Simulation summary

Calculations on orthorhombic Hf₃ZrO₈ (space group C222) with MACE-MPA-0 (machine-learned potential) yield a cell volume V of 346.6 Å³ and a number of formula units Z of 2.
With r2SCAN+rVV10, we obtain for tetragonal In₃MgCo₄ (space group P4/mmm) a conventional cell volume (8 atoms) of 113.6 Å³.
With DFT-PBEsol, we obtain for Cu3Zn2Pd (space group P-3m1) a unit cell volume (6 atoms) of 75.68 Å³ and a volume per atom of 12.61 Å³.
Calculations on trigonal Ni₂Co₄Fe₃Si₃ (space group P-3m1) with DFT-r2SCAN yield a unit-cell volume of 132.2 Å³ and a number of formula units Z of 1.